When C₂₂H₁₉NOSe [P1] (at 1 GPa) is calculated with r²SCAN+D3(BJ), the maximum distance from O to its first-shell neighbors is 1.225 angstrom.
We ran HSE06 on AgSeO₃ [P2₁/m] (under biaxial strain of +3% in the (001) plane) and found that its maximum distance from O to its first-shell neighbors is 1.917 angstrom and its lattice strain perpendicular to the (001) planes is -1.520 %.
We ran r²SCAN on m-HfO₂ (at 2 GPa) and found that its maximum distance from O to its first-shell neighbors is 2.236 angstrom and its volume change is -1.055 %.